First-principles data

alpha-quartz GeO2, F incorporated on the O sublattice next to F incorporated on the O sublattice | PBE0 | (0/2+) transition level above the valence band: 3.53 eV | (2−/0) transition level above the valence band: 5.76 eV
Ca5SrS6 in C2/m, no. 12, interstitial H atom | DD-RSH-CAM | (−/+) transition level above the valence band: 2.73 eV | (−/+) transition level below the conduction band: 1.50 eV